First-principles data

Crystal  Space group  Case  Functional  Remark  net moment change per monovacancy (ΔM_vac) [Bohr magnetons]
Sr5Bi2Te2  R-3m  neutral vacancy on the Te sublattice (V(Te))  r2SCAN+rVV10  -  0.00
Ti11Mo5N15  I4mm  neutral N vacancy  DFT-r2SCAN  -  0.00
ordered Fe3Ga0.5Al0.5  Cmmm  neutral vacancy on the Fe sublattice (V(Fe))  DFT-r2SCAN  -  -1.65
Sc4TiN5  C2/m  neutral vacancy on the N sublattice (V(N))  DFT-r2SCAN  -  0.00
AgSbSe  Pnma  neutral vacancy on the Ag sublattice (V(Ag))  DFT-r2SCAN  -  0.00
La4ThAu2Bi  I4/mcm  neutral vacancy on the Bi sublattice (V(Bi))  r2SCAN+rVV10  -  1.45
Ti3Fe2Co4GaGe2  P3m1  neutral vacancy on the Fe sublattice (V(Fe))  DFT-r2SCAN  -  1.55
WMn2Pt5  Cmmm  neutral vacancy on the Mn sublattice (V(Mn))  DFT-r2SCAN  -  -3.38
SrZnO2  Pnma  neutral vacancy on the O sublattice (V(O))  DFT-r2SCAN  -  0.00
Cu3VTe3Se  R3m  neutral vacancy on the Cu sublattice (v(Cu))  DFT-r2SCAN  -  0.00
Ti3Ru6AlSi2  C2/m  neutral Ti vacancy  DFT-r2SCAN  -  0.00
Hf3N4  C2/m  neutral vacancy on the N sublattice (V(N))  DFT-r2SCAN  -  0.00
NbPdAs8  P-31c  neutral vacancy on the Nb sublattice (V(Nb))  r2SCAN+rVV10  -  -0.58
Y3Ni6Si5  Immm  neutral vacancy on the Ni sublattice (V(Ni))  DFT-r2SCAN  -  0.00
spinel Dy2CdS4  -  neutral vacancy on the S sublattice (V(S))  r2SCAN+rVV10  4f moments left out  0.00
Mg4Hf3N7  R3  neutral vacancy on the N sublattice (V(N))  DFT-r2SCAN  -  0.00
Ca2Bi2Te5  P-3m1  neutral Te vacancy  r2SCAN+rVV10  -  0.00
Cu2W4O11Te2  I4/mmm  neutral vacancy on the O sublattice (V(O))  DFT-r2SCAN  -  0.00
orthorhombic ZnSnN2  Pna21  neutral vacancy on the Zn sublattice (V(Zn))  DFT-r2SCAN  -  0.00
CuHg2BSe4  I-4  neutral vacancy on the Se sublattice (V(Se))  r2SCAN+rVV10  -  0.00
Tl4RhRu3O14  R-3m  neutral vacancy on the O sublattice (V(O))  DFT-r2SCAN  -  -0.01
Th3NiPt2  Cmcm  neutral vacancy on the Ni sublattice (V(Ni))  DFT-r2SCAN  -  0.00
BiInTe  P21/m  neutral vacancy on the Te sublattice (V(Te))  r2SCAN+rVV10  -  0.00
Zn2SiO4-III  Pnma  neutral vacancy on the O sublattice (V(O))  DFT-r2SCAN  -  0.00